DFT results

With r2SCAN, we obtain for Ni3AuCu2Sn2 (Amm2) (+1% uniaxial strain along [001]) a longest distance from Cu to its first shell of neighbours of 3.099 Å and a mean transverse strain of -0.351 %.